crystal & symmetry & method & RPA underestimate of E_coh [eV atom⁻¹] \\
\hline
CaBeSbH & #156 & derived from diffusion Monte Carlo on cohesion (with LDA's fixed nodes) and from the RPA on formation and cohesion (on r2SCAN's orbitals) & 0.05 \\
AlI3 & #12 & derived from diffusion Monte Carlo on cohesion (with LDA's fixed nodes) and from the RPA on formation and cohesion (on r2SCAN's orbitals) & 0.18 \\
SrCa2Sb2 & #164 & derived from diffusion Monte Carlo on cohesion (with LDA's fixed nodes) and from the RPA on formation and cohesion (on r2SCAN's orbitals) & 0.14 \\